According to r²SCAN, La3Al2 (space group Immm) has a density of electronic states g(E) within roughly 0.2 eV on either side of the Fermi level of 0.692 states/eV per atom, a directionally averaged bare plasma frequency of 2.905 eV and a mean ρ0 × λ over crystal directions of 24.57 10⁻¹⁶ Ω m².
According to HSE06, ZrTa2WC4 (space group C2/m, No. 12) has a density of electronic states g(E) within roughly 0.2 eV on either side of the Fermi level of 0.292 states/eV per atom.